Computed values

1. La₃PI₃ (I4₁32, #214): r²SCAN+rVV10 single-crystal elastic constant C11 92.4 GPa, single-crystal elastic constant C12 12.0 GPa, single-crystal elastic constant C44 13.3 GPa
2. C₁₁H₆AgNO₄ (P-1, #2): r²SCAN+rVV10 single-crystal elastic constant C24 2.5 GPa, single-crystal elastic constant C25 1.0 GPa, single-crystal elastic constant C26 14.5 GPa, single-crystal elastic constant C34 6.3 GPa, single-crystal elastic constant C35 -2.5 GPa, single-crystal elastic constant C36 2.3 GPa
3. TiV₅Sb₂ (P-4m2, #115): r2SCAN single-crystal elastic constant C11 334 GPa, single-crystal elastic constant C12 93.4 GPa, single-crystal elastic constant C13 108 GPa, single-crystal elastic constant C33 292 GPa, single-crystal elastic constant C44 49.8 GPa, single-crystal elastic constant C66 59.7 GPa
4. ZrTiTe₃ (P2₁/m, #11): r²SCAN+rVV10 single-crystal elastic constant C11 80.2 GPa, single-crystal elastic constant C12 24.1 GPa, single-crystal elastic constant C13 37.6 GPa, single-crystal elastic constant C22 90.9 GPa, single-crystal elastic constant C23 32.5 GPa, single-crystal elastic constant C33 86.6 GPa
5. AgVO₃·H₂O (Pnma, #62): r²SCAN+rVV10 single-crystal elastic constant C11 27.0 GPa, single-crystal elastic constant C12 30.2 GPa, single-crystal elastic constant C13 11.1 GPa, single-crystal elastic constant C22 122 GPa, single-crystal elastic constant C23 20.2 GPa, single-crystal elastic constant C33 47.9 GPa
6. YPt₆Al (P4/mmm, #123): r2SCAN single-crystal elastic constant C11 274 GPa, single-crystal elastic constant C12 178 GPa, single-crystal elastic constant C13 177 GPa, single-crystal elastic constant C33 286 GPa, single-crystal elastic constant C44 95.5 GPa, single-crystal elastic constant C66 85.6 GPa
7. K₂CO₃ (P2₁/c, #14): r2SCAN single-crystal elastic constant C46 -6.5 GPa
8. La₂FePdO₆ (C2/m, #12): r²SCAN+U single-crystal elastic constant C11 228 GPa, single-crystal elastic constant C12 120 GPa, single-crystal elastic constant C13 142 GPa, single-crystal elastic constant C22 261 GPa, single-crystal elastic constant C23 114 GPa, single-crystal elastic constant C33 241 GPa
9. Ba₂NiTe₄O₁₀Cl₂ (P-1, #2): r²SCAN+U single-crystal elastic constant C11 81.9 GPa, single-crystal elastic constant C12 21.7 GPa, single-crystal elastic constant C13 34.0 GPa, single-crystal elastic constant C22 75.1 GPa, single-crystal elastic constant C23 25.6 GPa, single-crystal elastic constant C33 61.0 GPa
10. Au2P2Se6 (C2/m): r²SCAN+rVV10 single-crystal elastic constant C46 -0.7 GPa
11. rhombohedral CoZrF₆ (R-3, #148): r²SCAN+U single-crystal elastic constant C15 0.6 GPa
12. CaYAuGa (P4mm): r2SCAN single-crystal elastic constant C11 92.9 GPa, single-crystal elastic constant C12 45.8 GPa, single-crystal elastic constant C13 42.9 GPa, single-crystal elastic constant C33 87.3 GPa, single-crystal elastic constant C44 38.0 GPa, single-crystal elastic constant C66 42.0 GPa
13. Sr₄Mg₆F₁₉ (I23, #197): r2SCAN single-crystal elastic constant C11 105 GPa, single-crystal elastic constant C12 25.5 GPa, single-crystal elastic constant C44 26.1 GPa
14. Y₁₀RhCd₃ (P6₃/mmc, #194): r2SCAN single-crystal elastic constant C11 80.2 GPa, single-crystal elastic constant C12 41.6 GPa, single-crystal elastic constant C13 34.6 GPa, single-crystal elastic constant C33 100 GPa, single-crystal elastic constant C44 30.8 GPa
15. Sc6P2O (P21/c): r2SCAN single-crystal elastic constant C11 156 GPa, single-crystal elastic constant C12 63.3 GPa, single-crystal elastic constant C13 43.7 GPa, single-crystal elastic constant C22 179 GPa, single-crystal elastic constant C23 75.7 GPa, single-crystal elastic constant C33 169 GPa
16. Ag₅In₂O₆ (P-31m, #162): r2SCAN single-crystal elastic constant C11 151 GPa, single-crystal elastic constant C12 116 GPa, single-crystal elastic constant C13 89.0 GPa, single-crystal elastic constant C33 254 GPa, single-crystal elastic constant C44 11.0 GPa, single-crystal elastic constant C15 -2.7 GPa